Calculated properties

SrRh6Sn6 (Immm) by r2SCAN → plasma frequency 3.91 eV, rms Fermi velocity 6.12 ×10⁵ m/s, resistivity times mean free path 22.0 ×10⁻¹⁶ Ω m², lowest plasma frequency 1.81 eV, highest plasma frequency 6.24 eV, resistivity times mean free path along best axis 9.08 ×10⁻¹⁶ Ω m²
Fe2 Ga3 Mn4 (I4/mmm, #139) by r2SCAN → energy of formation -0.1 eV per atom
Bi1 K1 O6 Ra1 Te1 (P4/nmm, #129) by r2SCAN shifted to the HSE06 gap+SOC → refractive index at 589 nm (across c) 2.25, refractive index at 589 nm (along c) 2.23
Ba2 Cu1 O6 Te1 (C2/m, #12) by PBEsol → spin moment of Cu 0.53 μB
Hf1 Ta2 Te6 (C2/m, #12) by r2SCAN+rVV10 → site moments (Ta) 0.19 μB
As1 Se1 Sn2 (I41/amd, #141) by r2SCAN+rVV10 → mean Bader charge (Sn) 0.82 e, mean Bader charge (As) -0.76 e, mean Bader charge (Se) -0.88 e
Cu3Au-type ScIr3 by HSE06 → lowest optical phonon at the zone centre (negative if imaginary) 126.0 cm⁻¹
Li7 Mn5 O12 (P-1, #2) by r2SCAN+U → computed band gap 1.6 eV
Ga2 Pt1 Sc2 (P4/mbm, #127) by r2SCAN → mean interband ε2 from 800 to 2500 nm 27
Mo1 Nb15 (Cmmm, #65) by r2SCAN → colour CIELAB (L*) 80, colour CIELAB (a*) 1, colour CIELAB (b*) -2, colour CIELAB (C*) 2
As1 Bi3 Te6 (R3m, #160), hole transport by HSE06+SOC → Seebeck coefficient at 900 K (doping 1e+20 per cm³) 134 μV/K
ferroelectric LiTaO3 (R3c) by r2SCAN → bulk modulus 134 GPa [experimental value: bulk modulus 124.6 GPa (single crystal, 298 K, constant E, Reuss value from measured single-crystal elastic constants)]